DFT results

HSE06 run on AlFeBiLaO6 (space group R3) (remark: not the ground state) finished: magnetic moment = 5.0 μB per formula unit
r²SCAN run on GaTm2Si (space group P2_1/m) (remark: 4f moments left out; the magnetic order is undecided) finished: magnetic moment = 0.26 μB per formula unit
r2SCAN+rVV10 run on NbSbSe4 (space group P2/c) finished: magnetic moment = 0.00 μB per formula unit
PBEsol run on La2TiVS6 (space group Fm-3m) (remark: another spin order may be lower) finished: magnetic moment = 1.35 μB per formula unit
r2SCAN+U run on WMnO4 (space group P2_1/c) finished: magnetic moment = 0.00 μB per formula unit
r²SCAN run on Co7La3C2 (space group R-3m) finished: magnetic moment = 0.00 μB per formula unit
PBE+U run on Sn12EuK10 (space group I-43m) (remark: another spin order may be lower) finished: magnetic moment = 6.99 μB per formula unit
r²SCAN run on FeInLa2O6 (space group R-3) (remark: not the ground state) finished: magnetic moment = 5.0 μB per formula unit
r²SCAN run on Pt3Lu2Pr3 (space group P6_3/mcm) (remark: 4f moments left out) finished: magnetic moment = 0.00 μB per formula unit
r²SCAN run on RhCo4Ti5 (space group P4/mmm) finished: magnetic moment = 0.00 μB per formula unit
r2SCAN+U run on PdMnTl2F6 (space group Fm-3m) finished: magnetic moment = 3.0 μB per formula unit
r²SCAN run on WTiN3 (space group C2/m) finished: magnetic moment = 0.00 μB per formula unit